With r²SCAN, we obtain for the Mössbauer hyperfine parameters of 119Sn in Co2 Sn2 Th1 (#129) a site-averaged isomer shift δIS (CaSnO3 or SnO2 reference) of 1.65 mm/s.
Calculations on the Mössbauer hyperfine parameters of 119Sn in Lu5 O1 Sn3 (#140) with r²SCAN yield a site-averaged isomer shift δIS (CaSnO3 or SnO2 reference) of 1.73 mm/s.
Calculations on the Mössbauer hyperfine parameters of 119Sn in Au1 Mg4 Sn3 (#123) with r²SCAN yield a site-averaged isomer shift δIS (CaSnO3 or SnO2 reference) of 2.46 mm/s.
Calculations on the Mössbauer hyperfine parameters of 119Sn in Ba4 O15 Sn5 Sr1 (#166) with r²SCAN yield a site-averaged isomer shift δIS (CaSnO3 or SnO2 reference) of 0.00 mm/s.
Calculations on the 119Sn Mössbauer spectrum of Sn3As2Te2S4 (R-3m) with r2SCAN+rVV10 yield a site-averaged isomer shift δIS (CaSnO3 or SnO2 reference) of 3.71 mm/s.
With r²SCAN, we obtain for the 119Sn Mössbauer spectrum of MgTiNi2Sn2 (R3m) a site-averaged isomer shift δIS (CaSnO3 or SnO2 reference) of 1.63 mm/s.
With r²SCAN, we obtain for the 119Sn Mössbauer spectrum of RhSn (P6/mmm) a site-averaged isomer shift δIS (CaSnO3 or SnO2 reference) of 1.82 mm/s.
Calculations on the Mössbauer hyperfine parameters of 119Sn in Sc1 Sn5 (#65) with r²SCAN yield a site-averaged isomer shift δIS (CaSnO3 or SnO2 reference) of 2.64 mm/s.